{"formula": "Cu5ScS4", "sg": "P2/m", "xc": "r2SCAN", "unit-cell volume [Å³]": 160.1, "number of formula units Z": 1}
{"formula": "Li3BaHoO4", "sg": "P2_1/m", "xc": "r2SCAN", "unit-cell volume (Z = 2) [Å³]": 248.9}
{"formula": "La2NiH6", "sg": "P3m1", "xc": "r2SCAN", "unit-cell volume [Å³]": 113.8, "number of formula units Z": 1}
{"formula": "vanadium(IV) sulfide", "sg": "P-3m1", "xc": "PBE+D3(BJ)", "unit-cell volume (Z = 1) [Å³]": 47.82, "volume per atom [Å³]": 15.94}
{"formula": "Hf2Mo3", "sg": "R-3m", "xc": "HSE03", "unit-cell volume (hexagonal axes, Z = 3) [Å³]": 263.8}
{"formula": "TiGe", "sg": "Pnma", "xc": "PBEsol", "unit-cell volume [Å³]": 125.2, "number of formula units Z": 4, "volume per atom [Å³]": 15.65}
{"formula": "Fe3Ir5", "sg": "P2/m", "xc": "MACE-MPA-0 (machine-learned potential)", "unit-cell volume [Å³]": 109.4, "number of atoms in the cell": 8, "volume per atom [Å³]": 13.67}
{"formula": "TaCoB2", "sg": "Pnma", "xc": "r2SCAN", "unit-cell volume [Å³]": 150.2, "number of formula units Z": 4}
{"formula": "Mo2P4O15", "sg": "P2_1", "xc": "r2SCAN+U", "unit-cell volume (Z = 2) [Å³]": 578.3}
{"formula": "Bi3AsO4F4", "sg": "P1", "xc": "SevenNet-0+D3(BJ) (machine-learned potential)", "unit-cell volume (Z = 1) [Å³]": 203.4}
{"formula": "Sc2Pt3Si2", "sg": "Pbam", "xc": "r2SCAN", "unit-cell volume [Å³]": 224.4, "number of atoms in the cell": 14, "volume per atom [Å³]": 16.03}
{"formula": "Ba4PBr5", "sg": "Immm", "xc": "r2SCAN", "unit-cell volume [Å³]": 798.5, "number of formula units Z": 2}
{"formula": "rhombohedral tetraaluminium tricarbide", "sg": "R-3m", "xc": "rev-vdW-DF2", "unit-cell volume (hexagonal axes) [Å³]": 243.0, "number of formula units Z": 3, "volume per atom [Å³]": 11.57}
{"formula": "LiBe(SO4)F", "sg": "C2221", "xc": "HSE06", "unit-cell volume (Z = 4) [Å³]": 378.6}
{"formula": "SrAcH5", "sg": "I41md", "xc": "r2SCAN", "unit-cell volume (28 atoms) [Å³]": 395.4}
{"formula": "Sc6SiSe5", "sg": "C2/m", "xc": "r2SCAN", "unit-cell volume [Å³]": 492.2, "number of atoms in the cell": 24}
{"formula": "magnesium orthovanadate", "sg": "P4_332", "xc": "HSE06", "unit-cell volume (52 atoms) [Å³]": 573.0}
{"formula": "KTlAl2F8", "sg": "Cmmm", "xc": "PET-OMat-S (machine-learned potential)", "unit-cell volume (24 atoms) [Å³]": 340.7}
{"formula": "Ti3WO8", "sg": "Immm", "xc": "SevenNet-l3i5 (machine-learned potential)", "unit-cell volume (24 atoms) [Å³]": 267.4}
{"formula": "CsInI3", "sg": "R-3", "xc": "r2SCAN+rVV10", "unit-cell volume (hexagonal axes, 30 atoms) [Å³]": 1341, "volume per atom [Å³]": 44.71}
{"formula": "Li2ZnGe", "sg": "F-43m", "xc": "BLYP", "unit-cell volume (Z = 4) [Å³]": 247.8}
{"formula": "L12-ordered Fe3Pt", "xc": "r2SCAN", "unit-cell volume [Å³]": 52.51, "number of atoms in the cell": 4}
{"formula": "ordered MgS0.5Te0.5", "sg": "I-42d", "xc": "r2SCAN0", "unit-cell volume (16 atoms) [Å³]": 436.6, "volume per atom [Å³]": 27.29}
{"formula": "BaYbIn2Pb2", "sg": "P-6m2", "xc": "r2SCAN", "unit-cell volume [Å³]": 196.6, "number of formula units Z": 1}